Computed values

Al2SbP in P-4m2; PET-OMat-S (machine-learned potential); energy of mixing from AlP and AlSb in the F-43m structure: 66.34 meV/atom